BaAuInO4 (P212121)
functional: the learned potential PET-MAD, at its own relaxed structure and not DFT's
MLIP-relaxed volume: 15.97 A^3/atom
MLIP formation energy (MLIP-relaxed structures): -1.576 eV atom⁻¹
energy relative to competing phases from a machine-learning potential at its own optimized geometries: 125 meV/atom